Simulation summary

K2PbSeS [P2_1/m] | r2SCAN+rVV10 | per-atom electron population of the occupied K(3p) states 6.0 | occupied K 3p band center relative to the valence band maximum -13.70 eV | per-atom electron population of the occupied Pb(6s) states 1.8 | occupied Pb 6s band center relative to the valence band maximum -7.47 eV | per-atom electron population of the occupied Pb(6p) states 1.9 | per-atom electron population of the occupied Se(4p) states 4.9
NaSr4B3N6 [Im-3m] | r2SCAN meta-GGA | per-atom electron population of the occupied B(2p) states 1.6 | occupied B 2p band center relative to the valence band maximum -3.10 eV | per-atom electron population of the occupied N(2p) states 4.4 | occupied N 2p band center relative to the valence band maximum -2.21 eV
TbMnInBr6 [P-31c] | r2SCAN+U+rVV10 | per-atom electron population of the occupied Tb(5d) states 1.7 | per-atom electron population of the occupied Mn(3d) states 5.2 | occupied Mn 3d band center relative to the valence band maximum -3.90 eV | per-atom electron population of the occupied In(5s) states 2.0 | occupied In 5s band center relative to the valence band maximum -2.24 eV | per-atom electron population of the occupied In(5p) states 0.8
Ac2PtN2 [I4/mmm] | r2SCAN meta-GGA | per-atom electron population of the occupied Pt(5d) states 8.7 | occupied Pt 5d band center relative to the valence band maximum -2.78 eV | per-atom electron population of the occupied Ac(6d) states 1.5 | occupied Ac 6d band center relative to the valence band maximum -2.54 eV | per-atom electron population of the occupied Ac(5f) states 0.4 | occupied Ac 5f band center relative to the valence band maximum -2.27 eV
C13H14N2O4 [P-1] | r2SCAN+rVV10 | per-atom electron population of the occupied C(2p) states 2.6 | occupied C 2p band center relative to the valence band maximum -5.10 eV | per-atom electron population of the occupied H(1s) states 0.6 | occupied H 1s band center relative to the valence band maximum -5.65 eV | per-atom electron population of the occupied O(2p) states 4.4 | occupied O 2p band center relative to the valence band maximum -4.32 eV
Mg3Pt2Ga [Ibam] | r2SCAN meta-GGA | per-atom electron population of the occupied Pt(5d) states 9.4 | centre of gravity of the occupied Pt 5d states with respect to the Fermi energy -3.51 eV | per-atom electron population of the occupied Ga(4s) states 1.3 | centre of gravity of the occupied Ga 4s states with respect to the Fermi energy -7.02 eV | per-atom electron population of the occupied Ga(4p) states 2.6 | centre of gravity of the occupied Ga 4p states with respect to the Fermi energy -4.20 eV
C8H11Cl3CuN4O3 [P-1] | r2SCAN+rVV10 | per-atom electron population of the occupied N(2p) states 3.3 | occupied N 2p band center relative to the valence band maximum -6.00 eV | per-atom electron population of the occupied H(1s) states 0.5 | occupied H 1s band center relative to the valence band maximum -6.84 eV | per-atom electron population of the occupied Cl(3p) states 5.6 | occupied Cl 3p band center relative to the valence band maximum -1.86 eV
Tl4La3PuS8 [R-3m] | r2SCAN+rVV10 | per-atom electron population of the occupied Tl(6s) states 1.9 | occupied Tl 6s band center relative to the valence band maximum -4.69 eV | per-atom electron population of the occupied Tl(6p) states 0.9 | per-atom electron population of the occupied La(5d) states 1.7 | per-atom electron population of the occupied La(4f) states 0.2 | occupied La 4f band center relative to the valence band maximum -2.02 eV
C16H14Cl2O2 [P-1] | r2SCAN+rVV10 | per-atom electron population of the occupied Cl(3p) states 5.1 | occupied Cl 3p band center relative to the valence band maximum -2.95 eV
CsK2SbF6 [R3] | r2SCAN meta-GGA | per-atom electron population of the occupied Cs(5p) states 5.9 | occupied Cs 5p band center relative to the valence band maximum -6.69 eV | per-atom electron population of the occupied K(3p) states 6.0 | occupied K 3p band center relative to the valence band maximum -11.50 eV | per-atom electron population of the occupied Sb(5s) states 1.6 | occupied Sb 5s band center relative to the valence band maximum -5.41 eV
Ca2Pt4InAl3 [P-4m2] | r2SCAN meta-GGA | per-atom electron population of the occupied Pt(5d) states 9.2 | centre of gravity of the occupied Pt 5d states with respect to the Fermi energy -3.73 eV | per-atom electron population of the occupied In(5s) states 1.2 | centre of gravity of the occupied In 5s states with respect to the Fermi energy -6.22 eV | per-atom electron population of the occupied In(5p) states 2.3 | centre of gravity of the occupied In 5p states with respect to the Fermi energy -3.61 eV
KCuHfTeSe2 [P2_1/m] | r2SCAN+rVV10 | per-atom electron population of the occupied K(3p) states 6.0 | centre of gravity of the occupied K 3p states with respect to the Fermi energy -14.95 eV | per-atom electron population of the occupied Cu(3d) states 9.8 | centre of gravity of the occupied Cu 3d states with respect to the Fermi energy -2.99 eV | per-atom electron population of the occupied Hf(5d) states 2.7 | per-atom electron population of the occupied Te(5s) states 1.8